compound; space group; system; functional; result
VO2F (vanadium dioxyfluoride); No. 9; (111) surface plane; DFT (r2SCAN); surface energy per unit area 0.37 J/m^2
BiSe2; C2/m; -; HSE06+D3; "calculated minimum direct energy gap 1.25 eV; calculated band gap with SOC 0.70 eV; density 7.91 g/cm3; energy relative to competing phases -1 meV atom⁻¹"